Simulation summary

[r²SCAN] Gd4Ga2O9 (P21/c) (remark: not an altermagnet, but too close in energy to one to be ranked): maximum spin polarization of the current over all directions = 0.00 %, largest altermagnetic splitting between spin-up and spin-down bands = 0.00 eV, mean altermagnetic spin-splitting energy ⟨ΔE⟩ = 0.000 eV